r²SCAN gives MnCoAs (No. 189) a cell volume of 118.4 Å³ and a number of atoms in the cell of 9.
GGA-PBE gives gray tin (tin) a volume of the conventional unit cell (8 atoms) of 294.6 Å³.
HSE06+D3 predicts that Cu4Ge2HI4Br (P-3m1) has a volume of the conventional unit cell of 590.2 Å³, a number of atoms in the cell of 24 and a volume per atom of 24.59 Å³.
PET-OMAD-S (machine-learned potential) gives CsSrInI₆ (No. 149) a conventional cell volume (9 atoms) of 460.6 Å³ and a volume per atom of 51.18 Å³.
HSE06 gives Ni₇O₈ (No. 225) a conventional cell volume of 568.8 Å³, a number of atoms in the cell of 60 and a volume per atom of 9.480 Å³.
GGA-PBEsol gives cubic SrZrO3 (Pm-3m) a volume of the unit cell of 70.15 Å³ and a number of atoms in the cell of 5.
optB88-vdW predicts that Pd₅AuSn₂ (No. 38) has a unit cell volume (Z = 2) of 273.9 Å³.
SevenNet-0 (machine-learned potential) gives LaPdMnGe2 (I-4m2) a cell volume (Z = 2) of 194.2 Å³.
r2SCAN+D3 gives Aurivillius-phase strontium bismuth niobate (No. 36) a unit-cell volume (56 atoms) of 763.8 Å³.
MS-B86bl predicts that SrTiO3 (R-3c) has a volume of the unit cell (hexagonal axes, Z = 6) of 368.1 Å³ and a volume per atom of 12.27 Å³.
r2SCAN+U gives CdFeF₄ (No. 13) a unit cell volume of 150.1 Å³ and a number of atoms in the cell of 12.
PET-OMAD-S (machine-learned potential) predicts that antimony(III) sulfide (No. 167) (remark: doubtful: it relaxed to a cell whose proportions differ from the given one's by over 8%) has a volume of the conventional unit cell (hexagonal axes) of 763.0 Å³, a number of atoms in the cell of 30 and a volume per atom of 25.43 Å³.
r²SCAN predicts that Mg₂Sc₃ZrON₅ (No. 6) has a unit cell volume (12 atoms) of 134.4 Å³.
GGA-PBEsol predicts that C14 ZrMn₂ (No. 194) has a cell volume V of 165.4 Å³ and a number of atoms in the cell of 12.
LDA gives tungsten disilicide (No. 225) a cell volume V (Z = 4) of 196.7 Å³.
r²SCAN gives Sr₂BiCuO₆ (No. 12) a unit cell volume of 259.8 Å³ and a number of atoms in the cell of 20.
r2SCAN+U predicts that MnTiO₄ (No. 14) has a volume of the conventional unit cell of 118.4 Å³ and a number of atoms in the cell of 12.
r2SCANh predicts that K3ZnPH2 (Cm) has a volume of the unit cell (14 atoms) of 336.3 Å³.
r²SCAN predicts that AgPaF₆ (No. 84) has a unit cell volume of 237.8 Å³ and a number of formula units Z of 2.
r²SCAN predicts that ordered Mg₀.₇₅Cd₀.₂₅O (No. 215) has a conventional cell volume of 102.9 Å³, a number of atoms in the cell of 8 and a volume per atom of 12.86 Å³.
r2SCANh predicts that Sr₂W₃O₁₀ (No. 12) has a cell volume V of 768.0 Å³ and a number of formula units Z of 4.
r²SCAN predicts that hcp Pb (P63/mmc) has a conventional cell volume (2 atoms) of 61.88 Å³.
r²SCAN gives tungsten aluminum boride MAB phase a unit cell volume of 138.4 Å³ and a number of atoms in the cell of 12.
GGA-PBEsol predicts that CuMnO2 (C2/m) has a volume of the conventional unit cell (Z = 2) of 89.12 Å³ and a volume per atom of 11.14 Å³.
MACE-MPA-0 (machine-learned potential) predicts that BST50 (No. 44) has a unit-cell volume (20 atoms) of 258.3 Å³.
GGA-PBEsol predicts that Fe₂AgMg₃ (No. 123) has a conventional cell volume of 93.62 Å³, a number of atoms in the cell of 6 and a volume per atom of 15.60 Å³.
r²SCAN gives niobium metal (No. 51) a unit-cell volume (12 atoms) of 217.3 Å³.
r²SCAN gives W₂Co₂₁B₆ (No. 225) a unit-cell volume of 1126 Å³, a number of formula units Z of 4 and a volume per atom of 9.710 Å³.
r²SCAN gives VRuTe₃ (No. 148) a conventional cell volume (hexagonal axes) of 712.8 Å³, a number of atoms in the cell of 30 and a volume per atom of 23.76 Å³.
GGA-PBEsol gives LaPdSi₂ (No. 63) a volume of the unit cell of 306.2 Å³ and a number of formula units Z of 4.
PET-MAD-S 1.6+D3(BJ) (machine-learned potential) predicts that Zn₄SeTe₃ (No. 25) has a volume of the conventional unit cell of 211.8 Å³ and a number of formula units Z of 1.
BEEF-vdW gives Hf3NbCN3 (P4/mmm) a unit cell volume of 93.32 Å³, a number of atoms in the cell of 8 and a volume per atom of 11.66 Å³.